First-principles data

We ran r2SCAN on rhombohedral RbZn₂(BO₃)Br₂ (space group R32) and found that its maximum longitudinal piezoelectric coefficient e33* is 0.12 C/m2, its maximum longitudinal piezoelectric strain coefficient is 2.5 pC/N, its max. piezo charge constant d (shear mode) is 5.6 pC/N, its hydrostatic piezoelectric strain coefficient (magnitude) is 0.0 pC/N, its maximum longitudinal piezoelectric voltage coefficient g33* is 63.4 mV m/N and its largest squared thickness coupling factor is 0.4 %.
We ran r2SCAN on Hf2ZrB6 (space group P6/mmm) and found that its optical dielectric constant (real part, 633 nm) is 3.1 and its imaginary permittivity ε″ at 633 nm is 22.
We ran r2SCAN on CaAs2O6 (space group P-31m) and found that its absolute ratio of negative- to positive-Grüneisen mode contributions to thermal expansion at 300 K, calculated with r²SCAN is 2 % and its direction-averaged CLTE at 300 K (full QHA with r2SCAN) is 6.2 ppm/K.
We ran SG4 on triclinic NaSnAlF₆ (space group P1) and found that its one-third of the trace of the high-frequency dielectric tensor is 2.419 and its directionally averaged long-wavelength refractive index is 1.555.
We ran r2SCAN on monoclinic YMg₂Ga₄ (space group C2/c) and found that its DOS at EF is 0.41 per eV per atom.
When monoclinic Tl₃PmAc₂Se₆ (space group C2/m) is calculated with HSE06 (remark: 4f levels left out), the calculated Eg^dir is 2.36 eV, the calculated Eg (with SOC) is 2.11 eV and the calculated minimum direct band gap with spin-orbit coupling is 2.22 eV.
We ran r2SCANh on cubic In₇Ga₂₄SiN₃₂ (space group P4̄3m) and found that its ρ_calc is 6.33 g/cc and its formation energy with respect to competing phases is 73 meV/atom.
When rhombohedral Fe₂Co₂In (space group R3̄m) is calculated with PBEsol, the lowest optical phonon frequency at Γ (imaginary shown as negative) is 178.1 1/cm.
We ran r2SCAN on BaAg2SiTeS2Se (space group P1) and found that its directionally averaged hole effective mass (harmonic mean) is 0.365 m₀.
We ran r2SCAN on Au2ZrGa (space group I4/mmm) and found that its unscreened Drude plasma frequency ħω_p is 5.35 eV, its smallest eigenvalue of the unscreened plasma frequency tensor is 4.98 eV, its lowest plasmon energy is 13.27 eV, its −ε′/ε″ (633 nm) is 0.20, its solar energy absorption of an opaque layer is 38 % and its luminous transmittance of a 10 nm thick film is 22 %.
We ran r2SCAN+U on Cu2MgMn4(PO4)6 (space group C2) and found that its local magnetic moment on Cu is -0.75 μ_B.
We ran r2SCAN on the TiNi/diamond (110) contact and found that its interface energy E_int is 2.96 J/m^2.
We ran AM05 on trigonal SrMg₂N₂ (space group P3̄m1) (uniaxial strain ∥ [11̄00]: -0.75%) and found that its cell volume per atom is 14.3 Å^3/atom.
When rhombohedral Co₆Ni₈Pt (space group R3̄) is calculated with r2SCAN, the magnetization M is 1.17 μB/atom.
We ran r2SCAN on monoclinic CsRbLi₂BrCl₃ (space group Cm) and found that its lowest optical phonon frequency at Γ (imaginary shown as negative) is 38.01 1/cm.
When Ti3TaAl2N2 (space group P-3m1) (-1% uniaxial strain along [11-20]) is calculated with MS1, the mean density of states in a window of roughly ±0.4 eV centred on EF is 0.357 states/eV per atom.
We ran r2SCAN on Hg incorporated on the In sublattice (Hg(In)) in tetragonal Au₂CuIn (space group I4̄m2) (site fraction 1/9) and found that its mean density of states in a window of roughly ±0.4 eV centred on EF is 0.283 states/eV per atom.
We ran r2SCAN on orthorhombic SnF₂ and found that its powder SHG coefficient is 0.17 pm/V, its max. d_SHG (all polarizations parallel) is 0.23 pm/V and its Miller's delta is 0.015 pm/V.
When Pb incorporated on the Bi sublattice (Pb(Bi)) in monoclinic BiScS₃ (space group P2₁/m) (in the growth limit that most favours this defect) is calculated with r2SCAN+rVV10 with HSE06 band edges (remark: further charges may be stable), the defect formation energy ΔHD,q (q = +2, EF = EV) is 0.90 eV, the defect formation energy ΔHD,q (q = +1, EF = EV) is 0.97 eV, the defect formation energy ΔHD,q (q = 0, EF = EV) is 0.87 eV and the defect formation energy ΔHD,q (q = -1, EF = EV) is 1.13 eV.
When rhombohedral Zr₄C₃N (space group R3̄m) is calculated with r2SCAN, for the best-conducting or the mean polarisation, the photon energy at which the imaginary part of the interband dielectric function reaches 1 (highest-conductivity polarization or polarization average) is 0.30 eV.
We ran HSE06 on triclinic Ru₃As₁₀P₂ (space group P1̄) and found that its average bond length from As to its 4 closest atoms is 2.435 Å.
We ran r2SCAN on Sr2PbF8 (space group Cm) and found that its electron effective mass mn* (density of states) is 0.99 m₀, its effective density of states at the conduction band edge at 300 K is 2.5e+19 cm⁻³, its effective mass of holes is 15 m₀, its density-of-states mass md* for holes is 22 m₀, its NV (300 K) is 2.6e+21 cm⁻³ and its energy separation ΔE to the next valence band is 0.00 eV.
When orthorhombic BaGe₂ is calculated with HSEsol, the formation energy per atom is -0.58 eV/atom.
When rhombohedral BaLaIr (space group R3̄m) is calculated with r2SCAN+rVV10, the shortest La–Ir bond length is 2.82 Å and the shortest Ba–Ir bond length is 3.10 Å.